DFT results

We ran r2SCAN+rVV10 on HfZrS4 in C2/c and found that its cell volume V is 542.6 Å³ and its number of atoms in the cell is 24.
We ran GFN1-xTB (tight binding) on Ga4PAs2Sb in P-42m and found that its cell volume V is 198.5 Å³ and its number of formula units Z is 1.
When LaTiFe4Si4 in C2/m is calculated with DFT (PBE), the cell volume V is 292.2 Å³, the number of formula units Z is 2 and the volume per atom is 14.61 Å³.
We ran TM on CdPtSi in Pnma and found that its cell volume V is 197.6 Å³, its number of atoms in the cell is 12 and its volume per atom is 16.47 Å³.
We ran Stillinger-Weber (force field) on Hg3S2Se in P-4m2 and found that its cell volume V (12 atoms) is 313.0 Å³.
When Mg6S2SeTe3 in P3m1 is calculated with DFT (r2SCAN), the cell volume V (Z = 1) is 341.3 Å³ and the volume per atom is 28.44 Å³.
When Ba4Mg2In2SiGe3 in Fmm2 is calculated with DFT (PBEsol), the cell volume V is 1446 Å³ and the number of atoms in the cell is 48.
When Ca4ZrN4 in P-1 is calculated with DFT (r2SCAN), the cell volume V is 305.3 Å³ and the number of formula units Z is 2.
When MgZrAs2 in R-3m is calculated with DFT (PBE), the cell volume V (hexagonal axes) is 257.0 Å³ and the number of formula units Z is 3.
We ran DFT (r2SCAN) on LiYF4 in I41/a and found that its cell volume V (Z = 4) is 285.4 Å³.
We ran PET-OMAD-S (machine-learned potential) on RbHgSbSe3 in P21/c and found that its cell volume V (Z = 4) is 730.8 Å³ and its volume per atom is 30.45 Å³.
When NaMgF3 in Pnma is calculated with r2SCAN+D4, the cell volume V is 221.0 Å³ and the number of formula units Z is 4.